First-principles data

NbO2 in P21/c, holes by HSE06 + spin-orbit coupling → maximum power factor divided by relaxation time at 300 K 8.9 ×10¹⁰ W/(m K² s), maximum power factor divided by relaxation time at 600 K 23 ×10¹⁰ W/(m K² s), maximum power factor divided by relaxation time at 900 K 31 ×10¹⁰ W/(m K² s)
3C-Ag (111) on tetragonal Sr4P2O (001) by r2SCAN+rVV10 (remark: this method failed a lab check: work of separation) → interface separation energy 1.10 J/m2